Calculated properties

Formula; Space group; Case; Method; Remark; Result
Ga2Te2S3; C2/m; -; r2SCAN+D3(BJ); -; volume 25.7 Å^3/atom
Cu4TiS4; I-42m; -; DFT-r2SCAN; -; "elastic stiffness C11 136 GPa; elastic stiffness C12 55.9 GPa; elastic stiffness C13 62.9 GPa; elastic stiffness C33 117 GPa; elastic stiffness C44 40.4 GPa; elastic stiffness C66 52.2 GPa"
orthorhombic Sn₂NiLa; Cmcm, #63; -; DFT-r2SCAN; -; "compressive thermal stress along a per unit temperature rise in a fixed cell at 300 K 2.8 MPa/K; compressive thermal stress along b per unit temperature rise in a fixed cell at 300 K 3.1 MPa/K; temperature derivative of thermal pressure in the c direction at 300 K 2.9 MPa/K"
monoclinic In₈Te₁₂S₃; C2/c, #15; -; r2SCAN+rVV10; -; "hole effective mass at 6 degrees from the direction perpendicular to the bc plane 0.21 m_0; valence-band hole effective mass at an angle of 6° to c 0.71 m_0; hole effective mass along the b axis 13 m_0"
monoclinic Rh₂CoLi₂O₆; C2/m, #12; -; r2SCAN+U shifted to the HSE06 gap; -; "calculated absorption edge offset above E_g 0.08 eV; energy at which direct absorption first reaches 10 per micrometre 1.76 eV; direct contribution to the absorption coefficient at 589 nm 3.7 per μm; maximum theoretical PV efficiency for a 0.5-micrometer-thick absorber (direct absorption only) 26.7 %"
monoclinic CrGe₂F₆; C2/c, #15; -; r2SCAN+U+rVV10; -; "m_e* at 7° from the (100) plane normal 2.6 m_0; electron effective mass in a direction tilted 7 degrees from the c axis 17 m_0"
orthorhombic BiMg₅; Cmmm, #65; -; DFT-r2SCAN; -; "λ_dip (reflectance) 670 nm; dip reflectivity R_dip 72 %"
orthorhombic ordered PbSe₀.₄Te₀.₆; Immm, #71; -; HISS; -; calculated E_g 1.04 eV
cubic In₂Ge₂O₇; -; antisite germanium on the indium sublattice, at the allowed chemical potentials that minimize its formation energy; r2SCAN with HSE06 band edges; further charges may be stable; E_form (E_F at midgap) 0.38 eV
cubic AlRuNiZr; F4̄3m, #216; -; DFT-r2SCAN; -; "4d-projected electron count per Zr site in the occupied bands 3.1; centroid of the occupied Zr 4d PDOS (E_F = 0) -3.07 eV; 3d-projected electron count per Ni site in the occupied bands 8.8; centroid of the occupied Ni 3d PDOS (E_F = 0) -2.58 eV; 4d-projected electron count per Ru site in the occupied bands 7.5; centroid of the occupied Ru 4d PDOS (E_F = 0) -2.62 eV"
monoclinic TbRbCs₂Cl₆; P2₁/c, #14; -; r2SCAN+rVV10 shifted to the HSE06 gap; -; "n(0) 1.62; electronic contribution to the dielectric constant 2.63; 589 nm refractive index 1.64; long-wavelength birefringence 0.005; birefringence at 589 nm 0.005; reciprocal dispersive power 46"
monoclinic UCdNa₂Se₄; P2/m, #10; -; r2SCAN+rVV10; -; Se 4p-band center vs. VBM (occupied states) -2.64 eV
triclinic Mo₂Ag₂O₇; -; -2% equibiaxial strain in (100); DFT-PBEsol; doubtful; m_e* 2.36 m_0
Ca₃SnO(110) on top of SrS₂(112); -; -; r2SCAN+rVV10 with HSE06 band edges; -; "barrier height for holes going from the film to the substrate 1.77 eV; barrier height for electrons going from the substrate to the film -0.370 eV"
orthorhombic La₂OTe₂; Ibam, #72; 600 K; r2SCAN+rVV10; -; "third-order anharmonic force in classically sampled thermal configurations as a percent of the harmonic force 23; 100 × τ_4ph⁻¹/τ_total⁻¹ for heat-carrying modes 13; wave-like tunneling share of κ_L in percent 17"
monoclinic Nb₂O₃; C2/c, #15; (100) facet; DFT-r2SCAN; -; work function 3.00 eV
rhombohedral W₃TiTl₂O₁₂; R3̄m, #166; -; DFT-r2SCAN; -; "electron DOS effective mass 4.3 m_0; N_c at 300 K 2.2e+20 cm⁻³; energy distance from the lowest conduction band to the next 0.00 eV; hole effective mass 2.4 m_0; hole density-of-states effective mass 8.4 m_0; effective valence band density of states (300 K) 6.1e+20 cm⁻³"
Ni6RhGa; C2/m; -; DFT-r2SCAN; -; "NN Ni–Ga separation 2.49 Å; nearest-neighbour Ni–Ni distance 2.50 Å; NN Ni–Rh separation 2.52 Å"
rhombohedral MnAgK₃Cl₆; R3̄c, #167; -; r2SCAN+U+rVV10 shifted to the HSE06 gap; -; "refractive index for 589 nm light polarised normal to the c axis 1.72; real part of the refractive index for E ∥ c at 589 nm 1.75"
Sc4RhIn12; Im-3m; -; DFT-r2SCAN; -; "volume-normalized absorption cross section of a small nanosphere in water (400–700 nm) 13 μm²/μm³; volume-normalized absorption cross section of a small nanosphere in water (700–1350 nm) 4.6 μm²/μm³"
hexagonal Al₃FeY₃Si₂; P6̄2m, #189; -; DFT-PBEsol; -; "shear modulus G 75.5 GPa; Young's modulus of elasticity 181 GPa"
triclinic ordered TiGe₀.₁₂₅Si₀.₈₇₅; P1̄, #2; interstitial oxygen atom; DFT-r2SCAN; -; "binding energy E_b of one inserted O atom 1.61 eV; excess volume of the cell with one added O atom over the pristine cell 10.3 Å3; change in total magnetization of the cell upon insertion of one O atom 0.00 μB"
tetragonal OsNaCsO₄; I4̄, #82; ε_[001] = +2%, uniaxial; B1WC; -; calculated E_g (direct) 2.414 eV
Cu2SiS3; Fdd2; -; DFT-r2SCAN; -; "Cu RMS displacement per axis at 298 K 0.121 Å; Si RMS displacement per axis at 298 K 0.082 Å; S RMS displacement per axis at 298 K 0.089 Å"